monolayer PbI2 on Tl(10-10) by r2SCAN+rVV10 -> Wad (unrelaxed) 0.261 J m⁻², interlayer distance 3.23 Å, contact work function 3.66 eV, E_vac(with sheet) − E_vac(without sheet) 0.0788 eV
SnS monolayer in contact with Ga (010) by r2SCAN+rVV10 (remark: the sheet didn't stay whole) -> Wad (unrelaxed) 0.966 J m⁻², interlayer distance 2.639 Å, contact work function 4.860 eV, E_vac(with sheet) − E_vac(without sheet) -0.792 eV
monolayer WSi2N4 on Ti(11-20) by r2SCAN+rVV10 -> Wad (unrelaxed) 0.717 J m⁻², interlayer distance 2.41 Å, contact work function 3.328 eV, E_vac(with sheet) − E_vac(without sheet) -0.355 eV
monolayer WSSe (Se side down) on TiSe2 by r2SCAN+rVV10 -> Wad (unrelaxed) 0.285 J m⁻², interlayer distance 3.473 Å, contact work function 5.517 eV, E_vac(with sheet) − E_vac(without sheet) 0.403 eV
MoTe2 monolayer in contact with PtTe2 by r2SCAN+rVV10 -> Wad (unrelaxed) 0.279 J m⁻², interlayer distance 3.71 Å, contact work function 4.39 eV, E_vac(with sheet) − E_vac(without sheet) -0.102 eV
GaS monolayer in contact with Cu (111) by r2SCAN+rVV10 -> Wad (unrelaxed) 0.577 J m⁻², interlayer distance 2.43 Å, contact work function 5.05 eV, E_vac(with sheet) − E_vac(without sheet) -0.953 eV
monolayer PbI2 on ZrN(100) by r2SCAN+rVV10 (remark: the sheet didn't stay whole) -> Wad (unrelaxed) 1.795 J m⁻², interlayer distance 2.976 Å, contact work function 2.232 eV, E_vac(with sheet) − E_vac(without sheet) 2.867 eV
monolayer ZrS3 on ZrSiTe by r2SCAN+rVV10 -> Wad (unrelaxed) 0.289 J m⁻², interlayer distance 3.42 Å, contact work function 4.91 eV, E_vac(with sheet) − E_vac(without sheet) -0.0130 eV
PdSe2 monolayer in contact with Pb (100) by r2SCAN+rVV10 -> Wad (unrelaxed) 0.477 J m⁻², interlayer distance 2.801 Å, contact work function 3.991 eV, E_vac(with sheet) − E_vac(without sheet) 0.557 eV
WSSe monolayer (S side down) in contact with Mo (110) by r2SCAN+rVV10 -> Wad (unrelaxed) 1.59 J m⁻², interlayer distance 2.38 Å, contact work function 4.68 eV, E_vac(with sheet) − E_vac(without sheet) -0.788 eV
monolayer SnS on Y(0001) by r2SCAN+rVV10 (remark: the sheet didn't stay whole) -> Wad (unrelaxed) 4.296 J m⁻², contact work function 3.367 eV, E_vac(with sheet) − E_vac(without sheet) 0.781 eV